Calculated properties

| crystal | symmetry | functional | result |
|---|---|---|---|
| CoLiFr2F6 | #12 | r2SCAN+U | energy above hull 10 meV/atom; density 6.02 g/cm³; formation energy with spin-orbit coupling -2.728 eV/atom |
| MgNaRbTe2 | #119 | r2SCAN+SOC | valence spin splitting 130 meV; conduction spin splitting 0.00 meV; conduction spin splitting coefficient α 0.08 eV Å |
| Fe2Co5AlB2 | P4/mbm | DFT (r2SCAN) | mean Bader basin volume (Fe) 10.3 Å³; mean Bader basin volume (Co) 12.0 Å³; mean Bader basin volume (Al) 5.0 Å³; mean Bader basin volume (B) 7.2 Å³ |
| Ca5Ba4 | #139 | DFT (r2SCAN) | hydrostatic bulk modulus 10.8 GPa |